DFT results

At the r2SCAN meta-GGA level, antimony-121 Mössbauer spectra of Sr2IrPt3Sb4 (space group P-4m2) shows a mean isomer shift against InSb of 0.83 mm/s. At the r2SCAN+rVV10 level, antimony-121 Mössbauer spectra of Ca8Sb5Te (space group I-4) shows a mean isomer shift against InSb of 1.25 mm/s. According to r2SCAN+rVV10, antimony-121 Mössbauer spectra of Ba2Sr5Sb3O2 (space group I4/mmm) has a mean isomer shift against InSb of 1.56 mm/s. According to r2SCAN+rVV10, antimony-121 Mössbauer spectra of Na3SrEu2Sb3 (space group Amm2) has a mean isomer shift against InSb of 1.47 mm/s. At the r2SCAN+rVV10 level, the 121Sb Mössbauer spectrum of Sb2XeF12 (space group P21) shows a mean isomer shift against InSb of 9.58 mm/s. At the r2SCAN meta-GGA level, the 121Sb Mössbauer spectrum of Nb4Co5Sb5 (space group I-4) shows a mean isomer shift against InSb of 2.49 mm/s. According to r2SCAN+rVV10, antimony-121 Mössbauer spectra of K2EuMgSb2 (space group Pmc2_1) has a mean isomer shift against InSb of 1.36 mm/s. At the r2SCAN+rVV10 level, antimony-121 Mössbauer spectra of Ba5Sb3F (space group I4/mcm) shows a mean isomer shift against InSb of 1.11 mm/s. According to r2SCAN+rVV10, antimony-121 Mössbauer spectra of Ca3TmSb3 (space group Cc) has a mean isomer shift against InSb of 1.51 mm/s. At the r2SCAN meta-GGA level, antimony-121 Mössbauer spectra of La6Si2Sb (space group Immm) shows a mean isomer shift against InSb of 1.17 mm/s.